Computed values

AuCrSe2 [P-3m1]
functional: GGA-PBEsol
remark: another spin order may be lower
magnetic moment: 3.08 μB per formula unit

tetragonal CrTi<sub>3</sub>HfN<sub>5</sub> [I4mm]
functional: AM05
remark: another spin order may be lower
magnetic moment: 2.38 μB per formula unit

tetragonal VRh<sub>2</sub>Ga [I4/mmm]
functional: SOGGA
magnetic moment: 0.39 μB per formula unit

monoclinic CuMgBeAlS<sub>4</sub> [P2<sub>1</sub>]
functional: r²SCAN
magnetic moment: 0.00 μB per formula unit